First-principles data

Task: estimate the r²SCAN result for CaY2As2 [P4/mbm] (remark: metallic, and in good metals electrons carry most of the heat).
Answer: Pugh's ductility index (B/G) 1.49, longitudinal elastic wave velocity (vl) 5.16 km/s, transverse acoustic velocity 3.07 km/s, average acoustic velocity 3.40 km/s, Debye temp. 349 K and glass limit of κ_lat 0.75 W/m-K